Simulation summary

With r2SCAN, we obtain for Pd3Mg9Y (C2/m) an energy above hull of 50 meV/atom, a cohesive energy of 2.82 eV/atom, a states at Fermi level of 0.47 per eV per atom, an unenhanced Sommerfeld coefficient of 14.4 mJ/(mol K²) and a density of 4.02 g/cm³.
In the lab, PdHg (P4/mmm) shows a density of 14.88 g/cm³ (potarite, measured on natural mineral) and a formation enthalpy of -11.3 kcal/mol. Calculations on potarite (PdHg) (P4/mmm) with r2SCAN yield an energy above hull of 0.0 meV/atom, a cohesive energy of 2.51 eV/atom, a states at Fermi level of 0.25 per eV per atom, an unenhanced Sommerfeld coefficient of 1.16 mJ/(mol K²), a density of 14.57 g/cm³ and a formation energy with spin-orbit coupling of -0.257 eV/atom.
With r2SCAN, we obtain for Ca2Cu2Ag (P4/mbm) an energy above hull of 82 meV/atom, a cohesive energy of 3.07 eV/atom, a states at Fermi level of 0.40 per eV per atom, an unenhanced Sommerfeld coefficient of 4.75 mJ/(mol K²) and a density of 4.89 g/cm³.
When Co6ZrGe6 (P6/mmm) is measured, the density is 8.45 g/cm³. With r2SCAN, we obtain for Co6ZrGe6 (Immm) an energy above hull of 63 meV/atom, a cohesive energy of 4.59 eV/atom, a states at Fermi level of 0.55 per eV per atom, an unenhanced Sommerfeld coefficient of 16.9 mJ/(mol K²) and a density of 8.72 g/cm³.
Calculations on C3N (Cmmm) with r2SCAN+rVV10 yield an energy above hull of 18 meV/atom, a cohesive energy of 6.97 eV/atom, a states at Fermi level of 0.003 per eV per atom, an unenhanced Sommerfeld coefficient of 0.032 mJ/(mol K²) and a density of 1.68 g/cm³.
With r2SCAN, we obtain for MgTiIr2 (P4/mmm) an energy above hull of 11 meV/atom, a cohesive energy of 6.01 eV/atom, a states at Fermi level of 0.15 per eV per atom, an unenhanced Sommerfeld coefficient of 1.44 mJ/(mol K²), a density of 12.84 g/cm³ and a formation energy with spin-orbit coupling of -0.832 eV/atom.
With r2SCAN+U, we obtain for Mn7CdO12 (Im-3) an energy above hull of 30 meV/atom, a states at Fermi level of 0.12 per eV per atom, an unenhanced Sommerfeld coefficient of 5.8 mJ/(mol K²) and a density of 5.68 g/cm³.
Calculations on Sr2Pd3Sn4Ge (P-4m2) with r2SCAN yield an energy above hull of 45 meV/atom, a cohesive energy of 3.91 eV/atom, a states at Fermi level of 0.38 per eV per atom, an unenhanced Sommerfeld coefficient of 8.9 mJ/(mol K²), a density of 7.28 g/cm³ and a formation energy with spin-orbit coupling of -0.626 eV/atom.
Calculations on Cu4Pt5Co (P4/mmm) with r2SCAN yield an energy above hull of 18 meV/atom, a cohesive energy of 5.03 eV/atom, a states at Fermi level of 0.65 per eV per atom, an unenhanced Sommerfeld coefficient of 15.3 mJ/(mol K²), a density of 15.9 g/cm³ and a formation energy with spin-orbit coupling of -0.147 eV/atom.
Calculations on Co5ScP2 (Immm) with r2SCAN yield an energy above hull of 139 meV/atom, a cohesive energy of 4.82 eV/atom, a states at Fermi level of 0.54 per eV per atom, an unenhanced Sommerfeld coefficient of 10.16 mJ/(mol K²) and a density of 7.00 g/cm³.
With r2SCAN, we obtain for PtRu2La5 (I4/mcm) an energy above hull of 46 meV/atom, a cohesive energy of 5.25 eV/atom, a states at Fermi level of 0.68 per eV per atom, an unenhanced Sommerfeld coefficient of 12.88 mJ/(mol K²), a density of 8.54 g/cm³ and a formation energy with spin-orbit coupling of -0.504 eV/atom.
In experiments on PdS (P42/m), the cohesive energy is 3.8 eV per atom. In experiments on PdS (tetragonal, P42/m), the density is 6.7 g/cm³ (298 K). With r2SCAN, we obtain for PdS (P42/mmc) an energy above hull of 8 meV/atom, a cohesive energy of 3.99 eV/atom, a states at Fermi level of 0.06 per eV per atom, an unenhanced Sommerfeld coefficient of 0.30 mJ/(mol K²) and a density of 6.10 g/cm³.
Calculations on ordered ZrCuSn0.5Si0.5As (P-4m2) with r2SCAN yield an energy above hull of 111 meV/atom, a cohesive energy of 4.68 eV/atom, a states at Fermi level of 0.14 per eV per atom, an unenhanced Sommerfeld coefficient of 1.28 mJ/(mol K²), a density of 7.29 g/cm³ and a formation energy with spin-orbit coupling of -0.580 eV/atom.
With r2SCAN, we obtain for Al3PtLa (Pnma) an energy above hull of 48 meV/atom, a cohesive energy of 4.95 eV/atom, a states at Fermi level of 0.36 per eV per atom, an unenhanced Sommerfeld coefficient of 4.20 mJ/(mol K²), a density of 6.82 g/cm³ and a formation energy with spin-orbit coupling of -0.872 eV/atom.
Calculations on Ir2Ni8Cr (C2/m) with r2SCAN yield an energy above hull of 94 meV/atom, a cohesive energy of 4.97 eV/atom, a states at Fermi level of 1.09 per eV per atom, an unenhanced Sommerfeld coefficient of 28.4 mJ/(mol K²), a density of 11.93 g/cm³ and a formation energy with spin-orbit coupling of 0.021 eV/atom.
As measured, Ta3Al (phase not stated) has a formation enthalpy of -37.2 kJ/mol (298 K, Knudsen effusion mass spectrometry). Calculations on Ta3Al (Cmcm) with r2SCAN yield an energy above hull of 38 meV/atom, a cohesive energy of 7.06 eV/atom, a states at Fermi level of 0.40 per eV per atom, an unenhanced Sommerfeld coefficient of 3.76 mJ/(mol K²), a density of 13.64 g/cm³ and a formation energy with spin-orbit coupling of -0.199 eV/atom.
Calculations on InAgPtMg (F-43m) with r2SCAN yield an energy above hull of 36 meV/atom, a cohesive energy of 3.65 eV/atom, a states at Fermi level of 0.28 per eV per atom, an unenhanced Sommerfeld coefficient of 2.60 mJ/(mol K²), a density of 10.48 g/cm³ and a formation energy with spin-orbit coupling of -0.466 eV/atom.
With r2SCAN, we obtain for FeSc3Ge3 (C2/m) an energy above hull of 27 meV/atom, a cohesive energy of 4.79 eV/atom, a states at Fermi level of 0.44 per eV per atom, an unenhanced Sommerfeld coefficient of 7.28 mJ/(mol K²) and a density of 5.40 g/cm³.
Calculations on Au4CuBa7 (Cm) with r2SCAN yield an energy above hull of 46 meV/atom, a cohesive energy of 3.16 eV/atom, a states at Fermi level of 0.67 per eV per atom, an unenhanced Sommerfeld coefficient of 19.0 mJ/(mol K²), a density of 6.21 g/cm³ and a formation energy with spin-orbit coupling of -0.504 eV/atom.
Calculations on IrSr (Cmcm) with r2SCAN yield an energy above hull of 27 meV/atom, a cohesive energy of 4.79 eV/atom, a states at Fermi level of 0.44 per eV per atom, an unenhanced Sommerfeld coefficient of 2.08 mJ/(mol K²), a density of 8.32 g/cm³ and a formation energy with spin-orbit coupling of -0.318 eV/atom.
With r2SCAN, we obtain for Rh5Sc2Si3 (Cmc21) an energy above hull of 42 meV/atom, a cohesive energy of 5.96 eV/atom, a states at Fermi level of 0.36 per eV per atom, an unenhanced Sommerfeld coefficient of 8.5 mJ/(mol K²) and a density of 7.78 g/cm³.
With r2SCAN, we obtain for In3PtIrY3 (P-6) an energy above hull of 26 meV/atom, a cohesive energy of 4.92 eV/atom, a states at Fermi level of 0.54 per eV per atom, an unenhanced Sommerfeld coefficient of 10.16 mJ/(mol K²), a density of 8.96 g/cm³ and a formation energy with spin-orbit coupling of -0.865 eV/atom.
Calculations on Al4CuCo3 (P4/mmm) with r2SCAN yield an energy above hull of 5 meV/atom, a cohesive energy of 4.52 eV/atom, a states at Fermi level of 0.23 per eV per atom, an unenhanced Sommerfeld coefficient of 4.40 mJ/(mol K²) and a density of 6.14 g/cm³.
Calculations on SnCo4Ti (F-43m) with r2SCAN yield an energy above hull of 133 meV/atom, a cohesive energy of 4.59 eV/atom, a states at Fermi level of 0.91 per eV per atom, an unenhanced Sommerfeld coefficient of 12.84 mJ/(mol K²), a density of 8.48 g/cm³ and a formation energy with spin-orbit coupling of -0.116 eV/atom.
Calculations on Sc4PtIn12 (Im-3m) with r2SCAN yield an energy above hull of 97 meV/atom, a cohesive energy of 3.35 eV/atom, a states at Fermi level of 0.29 per eV per atom, an unenhanced Sommerfeld coefficient of 11.4 mJ/(mol K²), a density of 7.51 g/cm³ and a formation energy with spin-orbit coupling of -0.374 eV/atom.
Calculations on Au3PtPd12 (P4/mmm) with r2SCAN yield an energy above hull of 4 meV/atom, a cohesive energy of 4.12 eV/atom, a states at Fermi level of 1.10 per eV per atom, an unenhanced Sommerfeld coefficient of 41.6 mJ/(mol K²), a density of 13.87 g/cm³ and a formation energy with spin-orbit coupling of -0.053 eV/atom.
Calculations on Ta4FeTe4 (Pbam) with r2SCAN+rVV10 yield an energy above hull of 0.0 meV/atom, a cohesive energy of 5.75 eV/atom, a states at Fermi level of 0.25 per eV per atom, an unenhanced Sommerfeld coefficient of 5.40 mJ/(mol K²), a density of 9.11 g/cm³ and a formation energy with spin-orbit coupling of -0.384 eV/atom.
Calculations on Ga2Co6Hf3 (Im-3m) with r2SCAN yield an energy above hull of 95 meV/atom, a cohesive energy of 5.15 eV/atom, a states at Fermi level of 1.10 per eV per atom, an unenhanced Sommerfeld coefficient of 28.5 mJ/(mol K²), a density of 11.07 g/cm³ and a formation energy with spin-orbit coupling of -0.321 eV/atom.
Calculations on SnIr2LaP (P4/nmm) with r2SCAN yield an energy above hull of 8 meV/atom, a cohesive energy of 5.90 eV/atom, a states at Fermi level of 0.33 per eV per atom, an unenhanced Sommerfeld coefficient of 3.85 mJ/(mol K²), a density of 11.37 g/cm³ and a formation energy with spin-orbit coupling of -0.922 eV/atom.
With r2SCAN, we obtain for NiMo4Zr9 (P63/mmc) an energy above hull of 0.0 meV/atom, a cohesive energy of 5.73 eV/atom, a states at Fermi level of 0.91 per eV per atom, an unenhanced Sommerfeld coefficient of 30.0 mJ/(mol K²) and a density of 7.42 g/cm³.
Calculations on SnAg3Sr2 (Pmc21) with r2SCAN yield an energy above hull of 34 meV/atom, a cohesive energy of 2.98 eV/atom, a states at Fermi level of 0.63 per eV per atom, an unenhanced Sommerfeld coefficient of 8.88 mJ/(mol K²), a density of 6.43 g/cm³ and a formation energy with spin-orbit coupling of -0.399 eV/atom.
Calculations on SnSc6P2S3 (C2/m) with r2SCAN yield an energy above hull of 69 meV/atom, a cohesive energy of 5.31 eV/atom, a states at Fermi level of 0.34 per eV per atom, an unenhanced Sommerfeld coefficient of 9.6 mJ/(mol K²), a density of 3.90 g/cm³ and a formation energy with spin-orbit coupling of -1.720 eV/atom.